First-principles data

compound; space group; method; remark; result
BaSrTi₂O₆; P4/mmm; DFT-PBE; -; "unit cell volume 126.0 Å³; number of atoms in the cell 10; volume per atom 12.60 Å³"
FePt₂Cu; P4/mmm; MACE-MPA-0 (machine-learned potential); not the ground state; "unit cell volume 55.99 Å³; number of formula units Z 1; volume per atom 14.00 Å³"
RbGe; P4̄3n; r2SCAN+rVV10; -; unit cell volume (64 atoms) 2250 Å³
rhombohedral Sb; R-3m; DFT-PBEsol; -; unit cell volume (hexagonal axes, 6 atoms) 178.9 Å³
C₅H₁₂Cl₂N₄OZn; P1̄; DFT (LDA); -; "unit cell volume 474.7 Å³; number of formula units Z 2"
La₂ReO₄Cl₂; Cmmm; r2SCAN+rVV10; -; unit cell volume (Z = 4) 691.2 Å³
Cu2RuBr6; R-3; rVV10; -; "unit cell volume (hexagonal axes) 655.6 Å³; number of formula units Z 3"
Sc₄Ga₂O₉; P2₁/c; DFT-r2SCAN; -; unit cell volume (60 atoms) 709.8 Å³
Rb4Au2HCl; P2/m; HISS; -; "unit cell volume 304.7 Å³; number of atoms in the cell 8"
K₂BaSn₄; I4/mcm; DFT-PBE; -; "unit cell volume 1129 Å³; number of atoms in the cell 28"
FePS₃; C2/m; r2SCAN0; -; "unit cell volume 415.8 Å³; number of formula units Z 4; volume per atom 20.79 Å³"
Mg₆Zn₂GaN; P4/mmm; PET-OMat-S (machine-learned potential); -; "unit cell volume (Z = 1) 207.6 Å³; volume per atom 20.76 Å³"
UTi₂; Fd3̄m; DFT-PBEsol; -; "unit cell volume 425.2 Å³; number of atoms in the cell 24"
K₂ZrS₃; Cmc2₁; DFT-PBE; -; "unit cell volume (24 atoms) 714.2 Å³; volume per atom 29.76 Å³"
Sr6Ag3Ge5; Cm; DFT-r2SCAN; -; "unit cell volume 759.9 Å³; number of atoms in the cell 28"
Ag₂NiSn; P4/nmm; PET-MAD-S 1.6 (machine-learned potential); -; unit cell volume (Z = 2) 133.1 Å³
KSbS; P2₁/m; DFT (LDA); -; unit cell volume (6 atoms) 194.7 Å³
NaCoNi₂O₆; C2/m; SevenNet-l3i5 (machine-learned potential); -; unit cell volume (Z = 2) 232.9 Å³
GaBSb₂; R3m; DFT-PBE; -; "unit cell volume (hexagonal axes) 292.9 Å³; number of formula units Z 3"
LuHBr₂; P6₃/mmc; vdW-DF-C09; -; unit cell volume (Z = 2) 161.9 Å³
SrNiPd₄As₃; Cmcm; DFT-r2SCAN; -; "unit cell volume (36 atoms) 636.8 Å³; volume per atom 17.69 Å³"
B3 TiN; -; MS-B86bl; -; "unit cell volume (Z = 4) 97.53 Å³; volume per atom 12.19 Å³"
WNi₄Ag₃; I4/mmm; PET-OMat-S (machine-learned potential); -; unit cell volume (Z = 2) 222.3 Å³
Hf₄CuAl₂; Cmmm; DFT-r2SCAN; -; unit cell volume (14 atoms) 256.6 Å³
ScRuGa; Imma; DFT-PBEsol; -; unit cell volume (Z = 4) 192.7 Å³
Mn₂Ru₂RhSn; P3̄m1; DFT-r2SCAN; -; "unit cell volume (6 atoms) 87.66 Å³; volume per atom 14.61 Å³"
CoRh₂Pt₆; Fmmm; DFT-r2SCAN; -; "unit cell volume 526.0 Å³; number of formula units Z 4; volume per atom 14.61 Å³"
GeVO(PO₄); P1̄; r2SCAN+U; -; "unit cell volume 199.5 Å³; number of atoms in the cell 16"
Ni₂RuZnC; P4/mmm; DFT-r2SCAN; -; unit cell volume (5 atoms) 55.80 Å³
CsMnFeCl₆; P3̄1c; MACE-MPA-0 (machine-learned potential); not the ground state; "unit cell volume 588.8 Å³; number of atoms in the cell 18"
K₄SeTe; R3̄m; DFT-PBEsol; -; "unit cell volume (hexagonal axes) 726.7 Å³; number of formula units Z 3"
Sc₃InAl₂N₆; Pmmm; PET-MAD-S 1.6 (machine-learned potential); -; "unit cell volume (12 atoms) 127.3 Å³; volume per atom 10.61 Å³"